Calculated properties

Na2W4O13 (sodium tetratungstate) in C2/m by r2SCAN + spin-orbit coupling → 900 K thermoelectric power (TEP) without doping -600 μV K⁻¹
type-a potassium copper fluoride, at 300 K by r2SCAN meta-GGA → κ_ph 2.0 W/m-K, isotopically pure lattice thermal conductivity 2.0 W/m-K, lattice thermal conductivity including grain-boundary scattering (100 nm grains) 1.9 W/m-K, phonon thermal diffusivity 0.73 mm²/s, heat capacity at constant volume (C_v) 2.79 MJ/(m³ K), heat-capacity-weighted anharmonic linewidth-to-frequency ratio in percent 6.1
MgLa4Si3O13 in P6_3 by r2SCAN meta-GGA → minimum silicon–oxygen bond distance d_min 1.62 Å, minimum magnesium–oxygen bond distance d_min 2.17 Å, minimum lanthanum–oxygen bond distance d_min 2.32 Å
Zn13Ba in Fm-3c by r2SCAN meta-GGA → 5p-projected electron count per Ba site in the occupied bands 6.0, mean energy of the filled barium 5p states measured from the Fermi level -13.59 eV, 3d-projected electron count per Zn site in the occupied bands 10, mean energy of the filled zinc 3d states measured from the Fermi level -7.97 eV
hexagonal yttrium hydroxide by r2SCAN meta-GGA → optical dielectric constant 3.13, ionic dielectric constant 16.0, index of refraction 1.77, Δn 0.057, electronic zero-frequency reflectivity R(0) 0.077, electronic polarizability α_e 5.98 Å³ per formula unit
Sc3GaO6 in Cmc21 by r2SCAN meta-GGA → optical dielectric constant 4.38, ionic dielectric constant 12.5, index of refraction 2.09, Δn 0.052, electronic zero-frequency reflectivity R(0) 0.125, electronic polarizability α_e 14.0 Å³ per formula unit
TaMgN2 in P4/mmm by r2SCAN meta-GGA → reflectivity for light of wavelength 450 nm 12 %, reflectivity for light of wavelength 550 nm 58 %, reflectivity for light of wavelength 633 nm 81 %, reflectivity for light of wavelength 650 nm 85 %
SrNbWTe5 in P21/m by r2SCAN meta-GGA → maximum local magnetic moment 0.32 Bohr magnetons, saturation magnetisation μ_0M_s 0.00 T, spin polarization ratio at the Fermi energy (absolute value) 0.00 %, energy gain of the FM state over the most stable alternative spin configuration -9 meV per magnetic atom